Computed values

At the r2SCAN meta-GGA level, tetragonal AgCu3Ca2Ge4 (space group P-4m2, no. 115) shows a formation energy of -0.33 eV per atom. According to r2SCAN meta-GGA, rhombohedral RbTlB2F8 (space group R-3m, no. 166) has a formation energy of -3.03 eV per atom. At the r2SCAN meta-GGA level, trigonal Zr3C (space group P3m1, no. 156) shows a formation energy of -0.54 eV per atom. According to r2SCAN+D3(BJ), Sn3SSe5 (space group P3m1) has a formation energy of -0.46 eV per atom. According to r2SCAN-L, tetragonal Sn8AuAgIr2 (space group I4/mmm, no. 139) has a formation energy of -0.09 eV per atom. According to r2SCAN meta-GGA, Zr3Co2Si7 (space group P2/m) has a formation energy of -0.60 eV per atom. At the HSE06 hybrid DFT level, orthorhombic dialuminum triselenide (space group Imm2, no. 44) shows a formation energy of -0.98 eV per atom. Experimentally, Al2Se3 (phase not stated) has a formation enthalpy of -135 kcal/mol (298 K). According to r2SCAN meta-GGA, Ta4ReSb11O32 (space group P1) (no spin) has a formation energy of -1.95 eV per atom.